TiMoN2 (P4/mmm) by r2SCAN, harmonic -> r2SCAN frequency of the lowest optical mode at Γ (negative values denote imaginary frequencies) -186 cm⁻¹, r2SCAN frequency of the highest-lying Γ phonon before the LO-TO correction 522 cm⁻¹, lowest cell-doubling phonon frequency (r2SCAN, negative if imaginary) -272 cm⁻¹, most negative vibrational frequency with the r2SCAN meta-GGA (0 if all frequencies are real) -272 cm⁻¹, highest frequency in the r²SCAN phonon dispersion 628 cm⁻¹
Li2Cd3O4 (R-3m) by r2SCAN, harmonic -> r2SCAN frequency of the lowest optical mode at Γ (negative values denote imaginary frequencies) 75 cm⁻¹, r2SCAN frequency of the highest-lying Γ phonon before the LO-TO correction 593 cm⁻¹, lowest cell-doubling phonon frequency (r2SCAN, negative if imaginary) 40 cm⁻¹, most negative vibrational frequency with the r2SCAN meta-GGA (0 if all frequencies are real) 0 cm⁻¹, highest frequency in the r²SCAN phonon dispersion 666 cm⁻¹, r²SCAN mean phonon frequency 291 cm⁻¹